{"compound": "zirconium(I) chloride (ZrCl)", "space_group": "#166", "method": "HSE06+SOC", "σ/τ at zero doping and T = 300 K [×10¹⁸ per Ω m s]": 14, "σ/τ at zero doping and T = 600 K [×10¹⁸ per Ω m s]": 19, "σ/τ at zero doping and T = 900 K [×10¹⁸ per Ω m s]": 23}
{"compound": "CdIn4As4S", "space_group": "#160", "method": "r²SCAN+SOC", "remark": "The undoped crystal's own electrons and holes change the coefficient by 10 μV/K or more up to 10¹⁸ per cm³ at 300 K, up to 10¹⁹ at 600 K and up to 10²⁰ at 900 K, and the second set's often at heavier doping and lower temperature too. Those values, of which some even have their sign reversed, hang on the gap, and on giving electrons and holes the same relaxation time. r2SCAN usually makes a gap too narrow. HSE06 gives these bands a gap of 0.39 eV", "σ/τ at zero doping and T = 300 K [×10¹⁸ per Ω m s]": 0.12, "σ/τ at zero doping and T = 600 K [×10¹⁸ per Ω m s]": 0.61, "σ/τ at zero doping and T = 900 K [×10¹⁸ per Ω m s]": 1.3}
{"compound": "RhSeF", "space_group": "#156", "method": "r²SCAN+SOC", "remark": "The undoped crystal's own electrons and holes change the coefficient by 10 μV/K or more up to 10¹⁸ per cm³ at 900 K, and the second set's often at heavier doping and lower temperature too. Those values hang on the gap, and on giving electrons and holes the same relaxation time. r2SCAN usually makes a gap too narrow. HSE06 gives these bands a gap of 1.67 eV", "intrinsic a-axis conductivity per unit relaxation time (σa/τ) at T = 600 K [×10¹⁸ per Ω m s]": 0.00036, "intrinsic a-axis conductivity per unit relaxation time (σa/τ) at T = 900 K [×10¹⁸ per Ω m s]": 0.018, "c-axis electrical conductivity per relaxation time σ/τ of the undoped material at 600 K [×10¹⁸ per Ω m s]": 0.00049, "c-axis electrical conductivity per relaxation time σ/τ of the undoped material at 900 K [×10¹⁸ per Ω m s]": 0.020}
{"compound": "La2SnS5", "space_group": "Pbam", "method": "r²SCAN+SOC", "remark": "The undoped crystal's own electrons and holes change the coefficient by 10 μV/K or more up to 10¹⁸ per cm³ at 300 K, up to 10¹⁹ at 600 K and up to 10²⁰ at 900 K, and the second set's often at heavier doping and lower temperature too. Those values, of which some even have their sign reversed, hang on the gap, and on giving electrons and holes the same relaxation time. r2SCAN usually makes a gap too narrow. HSE06 gives these bands a gap of 0.60 eV", "σ/τ at zero doping and T = 300 K [×10¹⁸ per Ω m s]": 0.027, "σ/τ at zero doping and T = 600 K [×10¹⁸ per Ω m s]": 0.50, "σ/τ at zero doping and T = 900 K [×10¹⁸ per Ω m s]": 1.6}